Computed values

Compound	Space group	Functional	Result
CsInCl2	R-3m, no. 166	DFT (LDA)	volume of the unit cell (hexagonal axes, Z = 3) 405.8 Å³
Sc2CuAgO4	P2/m, no. 10	MACE-MPA-0 (machine-learned potential)	unit cell volume (8 atoms) 109.7 Å³; volume per atom 13.71 Å³
beta-sodium disulfide	P63/mmc, no. 194	DFT-PBEsol	unit cell volume 173.9 Å³; number of atoms in the cell 8; volume per atom 21.74 Å³
Mg2TiGeO6	R3	DFT (r2SCAN)	conventional cell volume (hexagonal axes, Z = 3) 299.1 Å³
V2GaC	R3m, no. 160	r2SCAN+SOC	unit-cell volume (hexagonal axes) 141.0 Å³; number of formula units Z 3; volume per atom 11.75 Å³
BaY2O4	Fd-3m	DFT (r2SCAN)	unit cell volume 986.7 Å³; number of formula units Z 8
CoFe3PtNi3	Cm	SevenNet-0 (machine-learned potential)	cell volume 186.3 Å³; number of formula units Z 2
SrH4O2BrCl	Cm, no. 8	hybrid DFT (HSE06)	unit cell volume 355.3 Å³; number of atoms in the cell 18
AuPd2CuSn2	P3m1	PET-OMat-S (machine-learned potential)	cell volume V (Z = 1) 105.6 Å³; volume per atom 17.61 Å³
wurtzite MgTe	P63mc	PET-OMAD-S+D3(BJ) (machine-learned potential)	unit-cell volume (Z = 2) 128.2 Å³
Pr4O5Te	P-3m1	DFT (r2SCAN)	conventional cell volume (Z = 1) 187.2 Å³; volume per atom 18.72 Å³
WRu3	I4/mmm, no. 139	DFT (r2SCAN)	volume of the conventional unit cell (8 atoms) 112.9 Å³; volume per atom 14.11 Å³
NaNO	P21/c, no. 14	DFT (r2SCAN)	cell volume 277.2 Å³; number of formula units Z 8
In5Bi3	R3m, no. 160	DFT-PBE	volume of the conventional unit cell (hexagonal axes) 733.7 Å³; number of atoms in the cell 24
Zr6AuBi2	P-62m, no. 189	DFT (r2SCAN)	cell volume V 207.8 Å³; number of atoms in the cell 9
ZnC2H5Cl	Pmn21	r2SCAN+rVV10	unit cell volume (Z = 2) 193.7 Å³